| Formula | Space group | Functional | Result |
|---|---|---|---|
| Nb21S8 | I4/m | r²SCAN | states at the Fermi level per eV per atom of its element (Nb 4d) 0.70; states at the Fermi level per eV per atom of its element (S 3p) 0.077 |
| Mn8N | I4/mmm | r²SCAN | states at the Fermi level per eV per atom of its element (Mn 3d) 0.52; states at the Fermi level per eV per atom of its element (N 2p) 0.073 |
| Zr3SiN | Cmcm | r²SCAN | states at the Fermi level per eV per atom of its element (Zr 4d) 0.60; states at the Fermi level per eV per atom of its element (Si 3p) 0.14; states at the Fermi level per eV per atom of its element (N 2p) 0.053 |
| ScHfZn2 | P4/mmm | r²SCAN | states at the Fermi level per eV per atom of its element (Sc 3d) 1.00; states at the Fermi level per eV per atom of its element (Hf 5d) 1.30; states at the Fermi level per eV per atom of its element (Zn 3d) 0.018 |
| Nb6VPt | Pm-3 | r²SCAN | states at the Fermi level per eV per atom of its element (Nb 4d) 0.90; states at the Fermi level per eV per atom of its element (V 3d) 1.21; states at the Fermi level per eV per atom of its element (Pt 5d) 0.32 |
| VW2Ir3 | Pmmm | r²SCAN | states at the Fermi level per eV per atom of its element (V 3d) 0.99; states at the Fermi level per eV per atom of its element (W 5d) 0.54; states at the Fermi level per eV per atom of its element (Ir 5d) 0.34 |
| Ir2MgSc3 | P4/mmm | r²SCAN | states at the Fermi level per eV per atom of its element (Sc 3d) 0.37; states at the Fermi level per eV per atom of its element (Ir 5d) 0.13 |
| NiCoV2Nb2 | Amm2 | r²SCAN | states at the Fermi level per eV per atom of its element (Nb 4d) 0.85; states at the Fermi level per eV per atom of its element (V 3d) 0.93; states at the Fermi level per eV per atom of its element (Co 3d) 0.89; states at the Fermi level per eV per atom of its element (Ni 3d) 0.70 |
| SrAg2 | Imma | r²SCAN | states at the Fermi level per eV per atom of its element (Sr 4d) 0.44; states at the Fermi level per eV per atom of its element (Ag 4d) 0.024 |
| Ga3Pr5 | I4/mcm | r²SCAN | states at the Fermi level per eV per atom of its element (Pr 5d) 0.83; states at the Fermi level per eV per atom of its element (Ga 4s) 0.020; states at the Fermi level per eV per atom of its element (Ga 4p) 0.46 |
| PtPd2Mg3Y3 | P-62m | r²SCAN | states at the Fermi level per eV per atom of its element (Y 4d) 1.25; states at the Fermi level per eV per atom of its element (Pd 4d) 0.13; states at the Fermi level per eV per atom of its element (Pt 5d) 0.18 |
| La2ZnGe3 | Pmm2 | r²SCAN | states at the Fermi level per eV per atom of its element (La 5d) 0.48; states at the Fermi level per eV per atom of its element (La 4f) 0.078; states at the Fermi level per eV per atom of its element (Zn 3d) 0.009; states at the Fermi level per eV per atom of its element (Ge 4s) 0.048; states at the Fermi level per eV per atom of its element (Ge 4p) 0.14 |
| Cu3Pd4Mg | P4/mmm | r²SCAN | states at the Fermi level per eV per atom of its element (Pd 4d) 0.13; states at the Fermi level per eV per atom of its element (Cu 3d) 0.13 |
| AlInCu2Pt2Ti2 | P-4m2 | r²SCAN | states at the Fermi level per eV per atom of its element (Ti 3d) 0.96; states at the Fermi level per eV per atom of its element (Pt 5d) 0.21; states at the Fermi level per eV per atom of its element (Cu 3d) 0.15; states at the Fermi level per eV per atom of its element (In 5s) 0.009; states at the Fermi level per eV per atom of its element (In 5p) 0.14; states at the Fermi level per eV per atom of its element (Al 3p) 0.28 |
| Y3Ru2Si4 | C2/m | r²SCAN | states at the Fermi level per eV per atom of its element (Y 4d) 0.49; states at the Fermi level per eV per atom of its element (Ru 4d) 0.56; states at the Fermi level per eV per atom of its element (Si 3p) 0.23 |
| BaHgPuTe3 | P21/m | r2SCAN+rVV10 | states at the Fermi level per eV per atom of its element (Ba 5d) 0.066; states at the Fermi level per eV per atom of its element (Hg 5d) 0.014; states at the Fermi level per eV per atom of its element (Pu 6d) 0.049; states at the Fermi level per eV per atom of its element (Pu 5f) 0.20; states at the Fermi level per eV per atom of its element (Te 5s) 0.002; states at the Fermi level per eV per atom of its element (Te 5p) 0.21 |
| ZrSc4Y | Amm2 | r²SCAN | states at the Fermi level per eV per atom of its element (Y 4d) 0.89; states at the Fermi level per eV per atom of its element (Sc 3d) 1.00; states at the Fermi level per eV per atom of its element (Zr 4d) 1.11 |
| SnZn2Pt5 | Pbam | r²SCAN | states at the Fermi level per eV per atom of its element (Pt 5d) 0.16; states at the Fermi level per eV per atom of its element (Zn 3d) 0.004; states at the Fermi level per eV per atom of its element (Sn 5s) 0.018; states at the Fermi level per eV per atom of its element (Sn 5p) 0.16 |
| Zr6AlN4 | Cmcm | r²SCAN | states at the Fermi level per eV per atom of its element (Al 3p) 0.13; states at the Fermi level per eV per atom of its element (Zr 4d) 0.55; states at the Fermi level per eV per atom of its element (N 2p) 0.11 |
| Zn2Mg7Ca3 | R-3m | r²SCAN | states at the Fermi level per eV per atom of its element (Ca 3d) 0.88; states at the Fermi level per eV per atom of its element (Zn 3d) 0.005 |
| Pu2PaTl3Te6 | C2/m | r2SCAN+rVV10 | states at the Fermi level per eV per atom of its element (Tl 6s) 0.002; states at the Fermi level per eV per atom of its element (Tl 6p) 0.015; states at the Fermi level per eV per atom of its element (Pa 6d) 0.051; states at the Fermi level per eV per atom of its element (Pa 5f) 0.41; states at the Fermi level per eV per atom of its element (Pu 6d) 0.059; states at the Fermi level per eV per atom of its element (Pu 5f) 4.18 |
| Ag5Cu2F12 | Cm | r2SCAN+U | states at the Fermi level per eV per atom of its element (Ag 4d) 0.65; states at the Fermi level per eV per atom of its element (Cu 3d) 0.021; states at the Fermi level per eV per atom of its element (F 2p) 0.12 |
| Sn5AgAs4 | I4/mmm | r²SCAN | states at the Fermi level per eV per atom of its element (Ag 4d) 0.052; states at the Fermi level per eV per atom of its element (Sn 5s) 0.13; states at the Fermi level per eV per atom of its element (Sn 5p) 0.30; states at the Fermi level per eV per atom of its element (As 4s) 0.034; states at the Fermi level per eV per atom of its element (As 4p) 0.33 |
| Mn3Hf2Si4 | P21/c | r²SCAN | states at the Fermi level per eV per atom of its element (Hf 5d) 0.67; states at the Fermi level per eV per atom of its element (Mn 3d) 0.63; states at the Fermi level per eV per atom of its element (Si 3p) 0.17 |
| Sn2ZnPdBa | I-4m2 | r²SCAN | states at the Fermi level per eV per atom of its element (Ba 5d) 0.43; states at the Fermi level per eV per atom of its element (Pd 4d) 0.24; states at the Fermi level per eV per atom of its element (Zn 3d) 0.011; states at the Fermi level per eV per atom of its element (Sn 5s) 0.045; states at the Fermi level per eV per atom of its element (Sn 5p) 0.44 |
| Sr6Al7O16 | I-43d | r²SCAN | states at the Fermi level per eV per atom of its element (Sr 4d) 0.099; states at the Fermi level per eV per atom of its element (Al 3p) 0.027; states at the Fermi level per eV per atom of its element (O 2p) 0.016 |
| Hf4CoNi3 | Pmm2 | r²SCAN | states at the Fermi level per eV per atom of its element (Hf 5d) 0.82; states at the Fermi level per eV per atom of its element (Co 3d) 0.36; states at the Fermi level per eV per atom of its element (Ni 3d) 0.25 |
| In7Te | Fm-3m | r²SCAN | states at the Fermi level per eV per atom of its element (In 5s) 0.11; states at the Fermi level per eV per atom of its element (In 5p) 0.27; states at the Fermi level per eV per atom of its element (Te 5s) 0.043; states at the Fermi level per eV per atom of its element (Te 5p) 0.26 |
| Ga2ZnMg | Cmcm | r²SCAN | states at the Fermi level per eV per atom of its element (Zn 3d) 0.012; states at the Fermi level per eV per atom of its element (Ga 4s) 0.092; states at the Fermi level per eV per atom of its element (Ga 4p) 0.30 |
| Fe5Te4 | C2/m | r²SCAN | states at the Fermi level per eV per atom of its element (Fe 3d) 0.36; states at the Fermi level per eV per atom of its element (Te 5s) 0.007; states at the Fermi level per eV per atom of its element (Te 5p) 0.35 |
| Ba2RhGa | R3m | r2SCAN+rVV10 | states at the Fermi level per eV per atom of its element (Ba 5d) 0.98; states at the Fermi level per eV per atom of its element (Rh 4d) 0.57; states at the Fermi level per eV per atom of its element (Ga 4s) 0.069; states at the Fermi level per eV per atom of its element (Ga 4p) 0.62 |
| Al3Pr2Ge4 | Cmce | r²SCAN | states at the Fermi level per eV per atom of its element (Pr 5d) 0.37; states at the Fermi level per eV per atom of its element (Al 3p) 0.11; states at the Fermi level per eV per atom of its element (Ge 4s) 0.036; states at the Fermi level per eV per atom of its element (Ge 4p) 0.15 |